We ran PBEsol+DMFT on Pd5SnTe2 (space group I4/mmm) and found that its Sommerfeld coefficient γ is 7.216 mJ/(mol K²). When LaYRh6B4 (space group Pmmm) is calculated with DFT (r2SCAN), the convex hull distance ΔE_hull is 20 meV per atom, the cohesive energy Ec is 6.20 eV atom⁻¹, the density of states at the Fermi level is 0.41 per eV per atom, the bare linear specific-heat coefficient γb is 11.5 mJ/(mol K²) and the density is 9.20 g/cm^3. We ran r2SCAN+rVV10 on Bi0.13Al0.08Te0.79Ox glass (remark: a learned potential made the glass) and found that its vibrational entropy at 300 K is 2.92 k_B per atom and its zero-point energy per atom is 61.8 meV per atom. When ZnWO4 (space group C2/c) is calculated with r2SCAN+rVV10, the Cv(50 K) is 21.6 J/(mol K), the Cv(100 K) is 49.8 J/(mol K), the Cv(200 K) is 88.2 J/(mol K), the Cv(298 K) is 110.4 J/(mol K), the Cv(600 K) is 136.2 J/(mol K) and the Cv(1000 K) is 144.6 J/(mol K). Experimentally, ZnWO4 (P2/c) has a heat capacity of 30 cal/(mol K) (298 K). When Co2PbKCl8 (space group R-3) is calculated with r2SCAN+U+rVV10, the convex hull distance ΔE_hull is 106 meV per atom, the density of states at the Fermi level is 0.43 per eV per atom, the bare linear specific-heat coefficient γb is 12.2 mJ/(mol K²), the density is 3.39 g/cm^3 and the E_form (SOC) is -1.144 eV atom⁻¹. We ran PBEsol+DMFT on Pd3Ni3Co2 (space group P2/m) (ε_[010] = -1%, uniaxial) and found that its Sommerfeld coefficient γ is 174.72 mJ/(mol K²). We ran DFT (r2SCAN) on Pd6Pt2Sn (space group C2/m) and found that its convex hull distance ΔE_hull is 17 meV per atom, its cohesive energy Ec is 4.59 eV atom⁻¹, its density of states at the Fermi level is 0.99 per eV per atom, its bare linear specific-heat coefficient γb is 21.06 mJ/(mol K²), its density is 13.71 g/cm^3 and its E_form (SOC) is -0.226 eV atom⁻¹. When ZnRuNiZr (space group Pmmm) is calculated with DFT (r2SCAN), the convex hull distance ΔE_hull is 66 meV per atom, the cohesive energy Ec is 4.95 eV atom⁻¹, the density of states at the Fermi level is 0.18 per eV per atom, the bare linear specific-heat coefficient γb is 1.72 mJ/(mol K²) and the density is 9.07 g/cm^3. When Fe4Ti3Zr (space group P4/mmm) is calculated with DFT (r2SCAN), the convex hull distance ΔE_hull is 76 meV per atom, the cohesive energy Ec is 4.93 eV atom⁻¹, the density of states at the Fermi level is 0.64 per eV per atom, the bare linear specific-heat coefficient γb is 12.08 mJ/(mol K²) and the density is 6.61 g/cm^3. We ran DFT (r2SCAN) on AgPd2Co (space group P4/mmm) and found that its convex hull distance ΔE_hull is 36 meV per atom, its cohesive energy Ec is 3.96 eV atom⁻¹, its density of states at the Fermi level is 0.74 per eV per atom, its bare linear specific-heat coefficient γb is 6.96 mJ/(mol K²) and its density is 10.7 g/cm^3. When UPa2Li3S6 (space group C2/m) is calculated with DFT (r2SCAN), the convex hull distance ΔE_hull is 56 meV per atom, the cohesive energy Ec is 5.10 eV atom⁻¹, the density of states at the Fermi level is 0.49 per eV per atom, the bare linear specific-heat coefficient γb is 14.0 mJ/(mol K²), the density is 6.12 g/cm^3 and the E_form (SOC) is -1.702 eV atom⁻¹. When Pd2YCaSi4 (space group Amm2) is calculated with DFT (r2SCAN), the convex hull distance ΔE_hull is 51 meV per atom, the cohesive energy Ec is 4.89 eV atom⁻¹, the density of states at the Fermi level is 0.32 per eV per atom, the bare linear specific-heat coefficient γb is 6.00 mJ/(mol K²) and the density is 5.18 g/cm^3. We ran PBEsol+DMFT on MoVSi3Ge (space group Cm) ((100)-plane biaxial strain: +1.5%) and found that its Sommerfeld coefficient γ is 6.156 mJ/(mol K²). We ran DFT (r2SCAN) on Ba2MgAl2 (space group C2/m) and found that its convex hull distance ΔE_hull is 67 meV per atom, its cohesive energy Ec is 2.76 eV atom⁻¹, its density of states at the Fermi level is 0.69 per eV per atom, its bare linear specific-heat coefficient γb is 8.10 mJ/(mol K²) and its density is 3.46 g/cm^3. We ran DFT (r2SCAN) on RuMoP (space group P-62m) and found that its convex hull distance ΔE_hull is 43 meV per atom, its cohesive energy Ec is 5.62 eV atom⁻¹, its density of states at the Fermi level is 0.63 per eV per atom, its bare linear specific-heat coefficient γb is 4.44 mJ/(mol K²) and its density is 9.32 g/cm^3. We ran DFT (PBEsol) on molybdenum tetraboride (MoB4) (space group P6_3/mmc) and found that its lowest zone-center optical phonon frequency (negative if imaginary) is 132.4 1/cm, its average linear thermal expansion coefficient at 300 K is 4.153 ppm/°C, its average Grüneisen parameter at 300 K is 1.217, its isobaric heat capacity at 300 K is 71.70 J/(mol K) and its entropy (298.15 K) is 48.560 J/(mol K). In experiments on MoB4 (phase not stated), the linear thermal expansion coefficient is 6.5 10⁻⁶/K. When Al2Pd8Ti (space group C2/m) is calculated with DFT (r2SCAN), the convex hull distance ΔE_hull is 62 meV per atom, the cohesive energy Ec is 4.71 eV atom⁻¹, the density of states at the Fermi level is 0.49 per eV per atom, the bare linear specific-heat coefficient γb is 12.6 mJ/(mol K²) and the density is 9.81 g/cm^3. When Co2SiGe (space group P2_1) is calculated with PBEsol+DMFT, the Sommerfeld coefficient γ is 2.536 mJ/(mol K²). We ran DFT (r2SCAN) on Mg2B25 (space group P-4n2) and found that its lattice vibrational entropy at 50 K is 3 J/(mol K), its lattice vibrational entropy at 100 K is 16 J/(mol K), its lattice vibrational entropy at 200 K is 81 J/(mol K), its lattice vibrational entropy at 298 K is 178 J/(mol K), its lattice vibrational entropy at 600 K is 486 J/(mol K) and its lattice vibrational entropy at 1000 K is 783 J/(mol K). When BiNiLa3 (space group Pnma) is calculated with r2SCAN+rVV10, the convex hull distance ΔE_hull is 0.0 meV per atom, the cohesive energy Ec is 4.71 eV atom⁻¹, the density of states at the Fermi level is 0.30 per eV per atom, the bare linear specific-heat coefficient γb is 3.55 mJ/(mol K²), the density is 7.46 g/cm^3 and the E_form (SOC) is -0.671 eV atom⁻¹. We ran DFT (r2SCAN) on NbRu (space group P4/mmm) and found that its convex hull distance ΔE_hull is 94 meV per atom, its cohesive energy Ec is 6.58 eV atom⁻¹, its density of states at the Fermi level is 1.14 per eV per atom, its bare linear specific-heat coefficient γb is 5.38 mJ/(mol K²) and its density is 10.19 g/cm^3. We ran r2SCAN+rVV10 on WTa3Te2S6 (space group Imm2) and found that its convex hull distance ΔE_hull is 74 meV per atom, its cohesive energy Ec is 5.64 eV atom⁻¹, its density of states at the Fermi level is 0.52 per eV per atom, its bare linear specific-heat coefficient γb is 14.6 mJ/(mol K²), its density is 7.65 g/cm^3 and its E_form (SOC) is -0.897 eV atom⁻¹. We ran PBEsol+DMFT on Ni6PdPt2 (space group P4_2/mnm) and found that its Sommerfeld coefficient γ is 113.49 mJ/(mol K²). When Pd8Ge2P (space group C2/m) is calculated with DFT (r2SCAN), the convex hull distance ΔE_hull is 19 meV per atom, the cohesive energy Ec is 4.47 eV atom⁻¹, the density of states at the Fermi level is 0.31 per eV per atom, the bare linear specific-heat coefficient γb is 8.1 mJ/(mol K²) and the density is 10.44 g/cm^3.